r²SCAN gives LaO$_6$Sc$_2$Y [Pmn2$_1$] a density of 5.36 g/cm³ and a cohesive energy of 7.15 eV/atom.
r²SCAN predicts that CTiZr [C2/m] has a density of 5.48 g/cm³, an energy above competing phases of 49 meV/atom, a cohesive energy of 6.69 eV/atom and a states at Fermi level of 0.65 per eV per atom.
r²SCAN gives IrSTh$_2$ [I4$_1$/amd] a density of 11.22 g/cm³, a cohesive energy of 7.07 eV/atom and a states at Fermi level of 0.701 per eV per atom.
vdW-DF-cx predicts that CdSb$_4$Sn$_2$Zn [I$\bar{4}$] has a density of 5.70 g/cm³ and a states at Fermi level of 0.01 per eV per atom.
r2SCAN+rVV10 gives TmScRh2Te2 [P21/m] a density of 9.40 g/cm³, an energy above competing phases of 207 meV/atom and a states at Fermi level of 0.15 per eV per atom.
r2SCAN+U gives TlFeO(CO3) [Pnma] a density of 6.07 g/cm³ and an energy above competing phases of 31 meV/atom.
r2SCAN+rVV10 predicts that melt-quenched amorphous tin hafnium oxide (Sn$_{0.71}$Hf$_{0.29}$O$_2$) (remark: a learned potential made the glass) has a density of 7.34 g/cm³.
r2SCAN+rVV10 predicts that RbScTe$_2$ [R$\bar{3}$m] has a density of 4.74 g/cm³ and a cohesive energy of 3.98 eV/atom.
r²SCAN predicts that Gd$_2$H$_2$RbS$_2$ [R$\bar{3}$m] has a density of 5.25 g/cm³, an energy above competing phases of 35 meV/atom, a cohesive energy of 4.26 eV/atom and a states at Fermi level of 0.29 per eV per atom.
r²SCAN predicts that N$_8$Zr$_7$ [Fm$\bar{3}$m] has a density of 6.57 g/cm³, a cohesive energy of 7.08 eV/atom and a states at Fermi level of 0.193 per eV per atom.
r2SCAN+rVV10 predicts that AgFSeSr [P4/nmm] has a density of 6.16 g/cm³, an energy above competing phases of -35 meV/atom and a cohesive energy of 4.46 eV/atom.
r²SCAN gives Ba$_2$HNNiPd [Pmmm] a density of 6.53 g/cm³, an energy above competing phases of 75 meV/atom, a cohesive energy of 3.87 eV/atom and a states at Fermi level of 0.38 per eV per atom.
r²SCAN predicts that AuNSc$_3$ [R$\bar{3}$c] has a density of 6.82 g/cm³.
r²SCAN gives Ca$_2$LaO$_6$Sb [P2$_1$/c] a density of 5.18 g/cm³, an energy above competing phases of 64 meV/atom and a cohesive energy of 5.62 eV/atom.
r²SCAN gives LiInSi [F-43m] a density of 4.11 g/cm³, an energy above competing phases of 37 meV/atom and a cohesive energy of 3.09 eV/atom.
r2SCAN+rVV10 gives melt-quenched amorphous Se-Te-Ge (14 at.% Te and 13 at.% Ge, balance Se) (remark: a learned potential made the glass) a density of 4.435 g/cm³, a Young's modulus of 13.452 GPa, a mean coordination of 2.290, a mean bond length of 2.431 Å and a formation energy of -0.023 eV/atom.
r²SCAN predicts that HgSi4C4 [P3m1] has a density of 5.61 g/cm³ and a cohesive energy of 5.63 eV/atom.
r²SCAN predicts that γ′-tetrairon nitride [Pm$\bar{3}$m] has a density of 7.24 g/cm³. Experiment gives it a density of 7.21 g/cm³ (roaldite, γ').
r²SCAN gives Ba$_3$O$_8$Ta$_2$ [R$\bar{3}$m] a density of 6.59 g/cm³, an energy above competing phases of 51 meV/atom and a cohesive energy of 6.68 eV/atom.
r²SCAN gives Co$_5$Ga [Cmmm] a density of 8.89 g/cm³.
r²SCAN predicts that AgRu3O12 [R3c] has a density of 2.95 g/cm³.
r2SCAN+rVV10 predicts that melt-quenched amorphous HfAlON (34.7 at.% Hf, 3.9 at.% Al, 33.8 at.% O and 27.6 at.% N) (remark: a learned potential made the glass) has a density of 9.44 g/cm³.
r²SCAN predicts that AgAuZn2 [Fm-3m] has a density of 11.66 g/cm³, an energy above competing phases of -5 meV/atom, a cohesive energy of 2.47 eV/atom and a states at Fermi level of 0.23 per eV per atom.
r²SCAN predicts that La$_5$P$_4$Sb [R$\bar{3}$m] has a density of 5.343 g/cm³, a mean distance to the nearest neighbour of 3.056 Å, a lattice constant a of 4.342 Å, a lattice constant c of 53.69 Å and a mean distance from the La site to its 6 nearest neighbours of 3.082 Å.
r2SCAN+U predicts that AlCaNdO$_4$ [I4mm] has a density of 5.56 g/cm³ and an energy above competing phases of 12 meV/atom. Measurements on AlCaNdO4 (K2NiF4 type, I4/mmm) find a density of 5.52 g/cm³.
r²SCAN gives Ca$_3$F$_3$N [Pm$\bar{3}$m] a density of 2.91 g/cm³, an energy above competing phases of 33 meV/atom and a cohesive energy of 5.03 eV/atom.
r²SCAN predicts that GaTe$_2$Y$_3$ [I4/mmm] has a density of 5.74 g/cm³, an energy above competing phases of 58 meV/atom, a cohesive energy of 4.57 eV/atom and a states at Fermi level of 0.37 per eV per atom.
a learned potential gives melt-quenched amorphous silicon lanthanum oxide (Si$_{0.81}$La$_{0.19}$O$_{1.905}$) a density of 2.991 g/cm³, a number density of 65.748 atoms/nm³ and a mean coordination of the cations of 4.470.
r2SCAN+rVV10 predicts that BiCsTe$_2$ [R$\bar{3}$m] has a density of 6.14 g/cm³, an energy above competing phases of -25 meV/atom and a cohesive energy of 2.83 eV/atom.
r2SCAN+rVV10 gives amorphous Al50B50 oxynitride with 23% N (remark: a learned potential made the glass) a density of 2.588 g/cm³, a Young's modulus of 114.486 GPa, a mean coordination of the cations of 3.715, a mean bond length of 1.652 Å and a formation energy of -2.415 eV/atom.
PBEsol predicts that Ag$_2$Ni$_5$Sn [I4/mmm] has a density of 10.07 g/cm³, a mean distance to the nearest neighbour of 2.573 Å, a lattice constant a of 3.831 Å, a lattice constant c of 14.12 Å and a mean distance from the Ag site to its 12 nearest neighbours of 2.678 Å.
r²SCAN predicts that GeLa$_2$Pt$_4$Sn$_3$ [P$\bar{4}$m2] has a density of 11.2 g/cm³.